| formula | space group | functional | electron density of states mass [m_e] | effective density of conduction states at 300 K [per cm³] | distance to the next conduction band [eV] | hole mass [m_e] | hole density of states mass [m_e] | effective density of valence states at 300 K [per cm³] |
|---|---|---|---|---|---|---|---|---|
| triclinic C$_{14}$H$_{16}$F$_2$O$_2$ | P-1, no. 2 | r²SCAN+rVV10 | 6.2 | 3.9e+20 | 0.04 | 7.1 | 6.8 | 4.5e+20 |